* Ti4Nb4Zn [No. 139]: r2SCAN unscreened intraband plasma energy 4.08 eV, unscreened plasma energy (minimum over polarisation directions) 3.17 eV, position of the lowest plasmon resonance 18.91 eV, −ε1/ε2 at 633 nm 0.26, solar absorptance αs (opaque) 34 %, luminous transmittance T_lum for a 10 nm thin film 19 %
* CuSi2P3 [No. 44], absolute temperature 600 K: r2SCAN lattice thermal conductivity κL 13 W/(m K), lattice thermal conductivity κ_pure of isotopically pure material 13 W/(m K), lattice contribution to the thermal conductivity with 100 nm grains 6.0 W/(m K), lattice component of thermal diffusivity 5.9 mm²/s, CV/V 2.20 MJ/(m³ K), specific-heat-weighted anharmonic phonon linewidth in percent of frequency 1.5
* Ca3SbAs [No. 59]: HSE06 + SOC number density of carriers of each sign without doping at 600 K 4.2e+14 per cm³, number density of carriers of each sign without doping at 900 K 5.1e+16 per cm³
* LaLu3Se4F4 [No. 44]: SevenNet-0 (machine-learned potential) bulk modulus B 89 GPa